Calculations on Rh3H8 (Pm-3m, #221) with r2SCAN yield a cell volume V (Z = 1) of 74.03 Å³.
With PBE+D3(BJ), we obtain for CdZnAsBr (R3m, #160) a volume of the unit cell (hexagonal axes, Z = 3) of 341.9 Å³ and a volume per atom of 28.49 Å³.
Calculations on Mn2FeCoNi (Cmcm) with r2SCAN yield a cell volume (Z = 4) of 247.8 Å³.
With HSE06, we obtain for Fe8Co4GaGe3 (P-43m, #215) a unit-cell volume (Z = 1) of 195.7 Å³.